DFT results

At the r2SCAN+rVV10 shifted to the HSE06 gap level, C$_{6}$H$_{4}$CuNO$_{2}$ (Fdd2, orthorhombic) shows a calculated absorption onset relative to the band gap of 0.01 eV, a coefficient of direct absorption for 589 nm light of 0.00 per μm and a theoretical maximum power conversion efficiency of a 0.5 μm thick solar cell from direct absorption of 13.6 %.
At the r2SCAN+rVV10 shifted to the HSE06 gap level, PuI3 (R-3) shows a calculated absorption onset relative to the band gap of 0.12 eV, an optical absorption edge at 10 μm⁻¹ (direct transitions only) of 3.97 eV, a coefficient of direct absorption for 589 nm light of 0.00 per μm and a theoretical maximum power conversion efficiency of a 0.5 μm thick solar cell from direct absorption of 5.5 %.
According to r2SCAN+U shifted to the HSE06 gap, GaMnLa$_{2}$O$_{6}$ (P2$_{1}$/c, monoclinic) has a calculated absorption onset relative to the band gap of 0.51 eV, an optical absorption edge at 10 μm⁻¹ (direct transitions only) of 3.10 eV, a coefficient of direct absorption for 589 nm light of 0.00 per μm and a theoretical maximum power conversion efficiency of a 0.5 μm thick solar cell from direct absorption of 3.8 %.
At the r2SCAN+rVV10 shifted to the HSE06 gap level, C$_{13}$H$_{10}$BF$_{2}$N$_{3}$ (Cc, monoclinic) shows a calculated absorption onset relative to the band gap of 0.03 eV, an optical absorption edge at 10 μm⁻¹ (direct transitions only) of 2.41 eV, a coefficient of direct absorption for 589 nm light of 0.00 per μm and a theoretical maximum power conversion efficiency of a 0.5 μm thick solar cell from direct absorption of 14.5 %.
According to r2SCAN+rVV10 shifted to the HSE06 gap, TaRb$_{2}$FrTe$_{4}$ (I$\bar{4}$2m, tetragonal) has a calculated absorption onset relative to the band gap of 0.05 eV, an optical absorption edge at 10 μm⁻¹ (direct transitions only) of 2.51 eV, a coefficient of direct absorption for 589 nm light of 1.4 per μm and a theoretical maximum power conversion efficiency of a 0.5 μm thick solar cell from direct absorption of 20.8 %.
At the r2SCAN shifted to the HSE06 gap + SOC level, Ac2PbAt2 (R-3m) shows a calculated absorption onset relative to the band gap of 0.32 eV, an optical absorption edge at 10 μm⁻¹ (direct transitions only) of 0.76 eV, a coefficient of direct absorption for 589 nm light of 17 per μm and a theoretical maximum power conversion efficiency of a 0.5 μm thick solar cell from direct absorption of 5.5 %.
According to r2SCAN shifted to the HSE06 gap, RhIn$_{3}$Na$_{3}$O$_{8}$ (R$\bar{3}$m, rhombohedral) has a calculated absorption onset relative to the band gap of 0.06 eV, an optical absorption edge at 10 μm⁻¹ (direct transitions only) of 3.13 eV, a coefficient of direct absorption for 589 nm light of 4.7 per μm and a theoretical maximum power conversion efficiency of a 0.5 μm thick solar cell from direct absorption of 16.8 %.
At the r2SCAN+U+rVV10 shifted to the HSE06 gap level, FePbBr$_{5}$ (C2/c, monoclinic) shows a calculated absorption onset relative to the band gap of 0.07 eV, an optical absorption edge at 10 μm⁻¹ (direct transitions only) of 2.42 eV, a coefficient of direct absorption for 589 nm light of 3.8 per μm and a theoretical maximum power conversion efficiency of a 0.5 μm thick solar cell from direct absorption of 26.3 %.
According to r2SCAN+rVV10 shifted to the HSE06 gap, TeSe$_{4}$ (Cc, monoclinic) has a calculated absorption onset relative to the band gap of 0.08 eV, an optical absorption edge at 10 μm⁻¹ (direct transitions only) of 1.73 eV, a coefficient of direct absorption for 589 nm light of 29 per μm and a theoretical maximum power conversion efficiency of a 0.5 μm thick solar cell from direct absorption of 30.4 %.
According to r2SCAN shifted to the HSE06 gap, Pd2MoO6 (P42/mnm) has a calculated absorption onset relative to the band gap of 0.30 eV, an optical absorption edge at 10 μm⁻¹ (direct transitions only) of 1.19 eV, a coefficient of direct absorption for 589 nm light of 67 per μm and a theoretical maximum power conversion efficiency of a 0.5 μm thick solar cell from direct absorption of 21.3 %.
According to r2SCAN shifted to the HSE06 gap, AgCuHgSiSe4 (I-4) has a calculated absorption onset relative to the band gap of 0.02 eV, an optical absorption edge at 10 μm⁻¹ (direct transitions only) of 1.84 eV, a coefficient of direct absorption for 589 nm light of 13 per μm and a theoretical maximum power conversion efficiency of a 0.5 μm thick solar cell from direct absorption of 26.9 %.
According to r2SCAN+U shifted to the HSE06 gap, Co$_{2}$GeO$_{3}$ (P$\bar{1}$, triclinic) has a calculated absorption onset relative to the band gap of 0.25 eV, an optical absorption edge at 10 μm⁻¹ (direct transitions only) of 3.23 eV, a coefficient of direct absorption for 589 nm light of 0.00 per μm and a theoretical maximum power conversion efficiency of a 0.5 μm thick solar cell from direct absorption of 6.2 %.
At the r2SCAN+rVV10 shifted to the HSE06 gap level, CsICl$_{2}$ (R$\bar{3}$m, rhombohedral) shows a calculated absorption onset relative to the band gap of 0.35 eV, an optical absorption edge at 10 μm⁻¹ (direct transitions only) of 5.11 eV, a coefficient of direct absorption for 589 nm light of 0.00 per μm and a theoretical maximum power conversion efficiency of a 0.5 μm thick solar cell from direct absorption of 0.1 %.
According to r2SCAN shifted to the HSE06 gap, Hf$_{2}$Ce$_{2}$O$_{5}$Se$_{2}$ (I4/mmm, tetragonal) has a calculated absorption onset relative to the band gap of 0.00 eV, an optical absorption edge at 10 μm⁻¹ (direct transitions only) of 4.48 eV, a coefficient of direct absorption for 589 nm light of 0.00 per μm and a theoretical maximum power conversion efficiency of a 0.5 μm thick solar cell from direct absorption of 13.5 %.
At the r2SCAN+rVV10 shifted to the HSE06 gap level, C$_{4}$H$_{12}$N$_{10}$O$_{8}$ (P$\bar{1}$, triclinic) shows a calculated absorption onset relative to the band gap of 0.16 eV, an optical absorption edge at 10 μm⁻¹ (direct transitions only) of 2.72 eV, a coefficient of direct absorption for 589 nm light of 0.00 per μm and a theoretical maximum power conversion efficiency of a 0.5 μm thick solar cell from direct absorption of 7.0 %.
At the r2SCAN+rVV10 shifted to the HSE06 gap level, orthorhombic MgCaBaSb2 (Cmc2_1, #36) shows a calculated absorption onset relative to the band gap of 0.83 eV, an optical absorption edge at 10 μm⁻¹ (direct transitions only) of 2.15 eV, a coefficient of direct absorption for 589 nm light of 7.3 per μm and a theoretical maximum power conversion efficiency of a 0.5 μm thick solar cell from direct absorption of 13.5 %.
At the r2SCAN+rVV10 shifted to the HSE06 gap level, Bi$_{3}$PSe$_{3}$ (P2$_{1}$/m, monoclinic) shows a calculated absorption onset relative to the band gap of 0.07 eV, an optical absorption edge at 10 μm⁻¹ (direct transitions only) of 1.20 eV, a coefficient of direct absorption for 589 nm light of 73 per μm and a theoretical maximum power conversion efficiency of a 0.5 μm thick solar cell from direct absorption of 26.7 %.
According to r2SCAN shifted to the HSE06 gap, Sr$_{5}$O$_{4}$ (I4/m, tetragonal) has a calculated absorption onset relative to the band gap of 0.90 eV, an optical absorption edge at 10 μm⁻¹ (direct transitions only) of 1.54 eV and a theoretical maximum power conversion efficiency of a 0.5 μm thick solar cell from direct absorption of 7.7 %.
According to r2SCAN shifted to the HSE06 gap, MgNpS3 (P21/m) has a calculated absorption onset relative to the band gap of 0.10 eV, an optical absorption edge at 10 μm⁻¹ (direct transitions only) of 1.64 eV, a coefficient of direct absorption for 589 nm light of 15 per μm and a theoretical maximum power conversion efficiency of a 0.5 μm thick solar cell from direct absorption of 29.6 %.
At the r2SCAN shifted to the HSE06 gap level, ZnSr$_{2}$AsN (P2$_{1}$/m, monoclinic) shows a calculated absorption onset relative to the band gap of 0.29 eV, an optical absorption edge at 10 μm⁻¹ (direct transitions only) of 2.48 eV, a coefficient of direct absorption for 589 nm light of 2.3 per μm and a theoretical maximum power conversion efficiency of a 0.5 μm thick solar cell from direct absorption of 23.9 %.
According to r2SCAN shifted to the HSE06 gap, PuScHgO$_{6}$ (P$\bar{3}$1c, trigonal) has a calculated absorption onset relative to the band gap of 0.35 eV, an optical absorption edge at 10 μm⁻¹ (direct transitions only) of 3.05 eV, a coefficient of direct absorption for 589 nm light of 0.00 per μm and a theoretical maximum power conversion efficiency of a 0.5 μm thick solar cell from direct absorption of 6.5 %.
According to r2SCAN+rVV10 shifted to the HSE06 gap, Bi2Se3 (R-3c) has a calculated absorption onset relative to the band gap of 0.36 eV, an optical absorption edge at 10 μm⁻¹ (direct transitions only) of 1.87 eV, a coefficient of direct absorption for 589 nm light of 35 per μm and a theoretical maximum power conversion efficiency of a 0.5 μm thick solar cell from direct absorption of 21.9 %.
At the r2SCAN shifted to the HSE06 gap level, Cs2AuH5 (I4mm) shows a calculated absorption onset relative to the band gap of 0.03 eV, an optical absorption edge at 10 μm⁻¹ (direct transitions only) of 3.54 eV, a coefficient of direct absorption for 589 nm light of 0.00 per μm and a theoretical maximum power conversion efficiency of a 0.5 μm thick solar cell from direct absorption of 14.7 %.
According to r2SCAN+rVV10 shifted to the HSE06 gap, NaCuZrTe3 (Pnma) has a calculated absorption onset relative to the band gap of 0.22 eV, an optical absorption edge at 10 μm⁻¹ (direct transitions only) of 1.28 eV, a coefficient of direct absorption for 589 nm light of 22 per μm and a theoretical maximum power conversion efficiency of a 0.5 μm thick solar cell from direct absorption of 13.8 %.